{"formula": "MnSc2CrO6", "sg": "P2_1/c", "xc": "r2SCAN+U", "one-dimensional rms displacement of Mn atoms at 0 K [angstrom]": 0.038, "one-dimensional rms displacement of Sc atoms at 0 K [angstrom]": 0.041, "one-dimensional rms displacement of Cr atoms at 0 K [angstrom]": 0.035, "one-dimensional rms displacement of O atoms at 0 K [angstrom]": 0.053}
{"formula": "LaCuW2O8", "sg": "P-1", "xc": "r2SCAN meta-GGA", "one-dimensional rms displacement of La atoms at 0 K [angstrom]": 0.034, "one-dimensional rms displacement of Cu atoms at 0 K [angstrom]": 0.052, "one-dimensional rms displacement of W atoms at 0 K [angstrom]": 0.029, "one-dimensional rms displacement of O atoms at 0 K [angstrom]": 0.059}
{"formula": "YCoGe2", "sg": "Cmcm", "xc": "r2SCAN meta-GGA", "one-dimensional rms displacement of Y atoms at 0 K [angstrom]": 0.040, "one-dimensional rms displacement of Co atoms at 0 K [angstrom]": 0.041, "one-dimensional rms displacement of Ge atoms at 0 K [angstrom]": 0.041}
{"formula": "Ba2As2O5", "sg": "P2_1/c", "xc": "r2SCAN meta-GGA", "one-dimensional rms displacement of Ba atoms at 0 K [angstrom]": 0.039, "one-dimensional rms displacement of As atoms at 0 K [angstrom]": 0.042, "one-dimensional rms displacement of O atoms at 0 K [angstrom]": 0.068}
{"formula": "Ni2GeSi", "sg": "Pmc21", "xc": "r2SCAN meta-GGA", "one-dimensional rms displacement of Ni atoms at 0 K [angstrom]": 0.040, "one-dimensional rms displacement of Ge atoms at 0 K [angstrom]": 0.038, "one-dimensional rms displacement of Si atoms at 0 K [angstrom]": 0.049}
{"formula": "Tm2OS2", "sg": "P21/c", "xc": "r2SCAN meta-GGA", "one-dimensional rms displacement of Tm atoms at 0 K [angstrom]": 0.032, "one-dimensional rms displacement of O atoms at 0 K [angstrom]": 0.052, "one-dimensional rms displacement of S atoms at 0 K [angstrom]": 0.049}
{"formula": "C2H6NiO6", "sg": "P2_1/c", "xc": "r2SCAN+U+rVV10", "one-dimensional rms displacement of Ni atoms at 0 K [angstrom]": 0.045, "one-dimensional rms displacement of H atoms at 0 K [angstrom]": 0.141, "one-dimensional rms displacement of C atoms at 0 K [angstrom]": 0.066, "one-dimensional rms displacement of O atoms at 0 K [angstrom]": 0.069}
{"formula": "BaErCuS3", "sg": "Cmcm", "xc": "r2SCAN meta-GGA", "one-dimensional rms displacement of Ba atoms at 0 K [angstrom]": 0.041, "one-dimensional rms displacement of Er atoms at 0 K [angstrom]": 0.034, "one-dimensional rms displacement of Cu atoms at 0 K [angstrom]": 0.051, "one-dimensional rms displacement of S atoms at 0 K [angstrom]": 0.050}
{"formula": "Gd2ReO5", "sg": "P4/n", "xc": "r2SCAN meta-GGA", "one-dimensional rms displacement of Gd atoms at 0 K [angstrom]": 0.031, "one-dimensional rms displacement of Re atoms at 0 K [angstrom]": 0.026, "one-dimensional rms displacement of O atoms at 0 K [angstrom]": 0.056}
{"formula": "FrYbCl3", "sg": "Pm-3m", "xc": "r2SCAN+rVV10", "one-dimensional rms displacement of Fr atoms at 0 K [angstrom]": 0.045, "one-dimensional rms displacement of Yb atoms at 0 K [angstrom]": 0.037, "one-dimensional rms displacement of Cl atoms at 0 K [angstrom]": 0.069}
{"formula": "ZrSiTe4", "sg": "Cmc21", "xc": "r2SCAN+rVV10", "one-dimensional rms displacement of Zr atoms at 0 K [angstrom]": 0.037, "one-dimensional rms displacement of Si atoms at 0 K [angstrom]": 0.052, "one-dimensional rms displacement of Te atoms at 0 K [angstrom]": 0.040}
{"formula": "BaMg2P2", "sg": "P-3m1", "xc": "r2SCAN+rVV10", "one-dimensional rms displacement of Ba atoms at 0 K [angstrom]": 0.039, "one-dimensional rms displacement of Mg atoms at 0 K [angstrom]": 0.057, "one-dimensional rms displacement of P atoms at 0 K [angstrom]": 0.051}
{"formula": "SrTiTeO6", "sg": "P-31c", "xc": "r2SCAN meta-GGA", "one-dimensional rms displacement of Sr atoms at 0 K [angstrom]": 0.042, "one-dimensional rms displacement of Ti atoms at 0 K [angstrom]": 0.042, "one-dimensional rms displacement of Te atoms at 0 K [angstrom]": 0.031, "one-dimensional rms displacement of O atoms at 0 K [angstrom]": 0.057}
{"formula": "CaNi2F6", "sg": "P-31m", "xc": "r2SCAN+U", "one-dimensional rms displacement of Ca atoms at 0 K [angstrom]": 0.048, "one-dimensional rms displacement of Ni atoms at 0 K [angstrom]": 0.042, "one-dimensional rms displacement of F atoms at 0 K [angstrom]": 0.063}
{"formula": "CaLaGaO4", "sg": "Pnma", "xc": "r2SCAN meta-GGA", "one-dimensional rms displacement of Ca atoms at 0 K [angstrom]": 0.046, "one-dimensional rms displacement of La atoms at 0 K [angstrom]": 0.033, "one-dimensional rms displacement of Ga atoms at 0 K [angstrom]": 0.038, "one-dimensional rms displacement of O atoms at 0 K [angstrom]": 0.058}
{"formula": "Li4Al3Ge3O12Br sodalite", "xc": "r2SCAN meta-GGA", "one-dimensional rms displacement of Li atoms at 0 K [angstrom]": 0.088, "one-dimensional rms displacement of Al atoms at 0 K [angstrom]": 0.045, "one-dimensional rms displacement of Ge atoms at 0 K [angstrom]": 0.037, "one-dimensional rms displacement of O atoms at 0 K [angstrom]": 0.058, "one-dimensional rms displacement of Br atoms at 0 K [angstrom]": 0.055}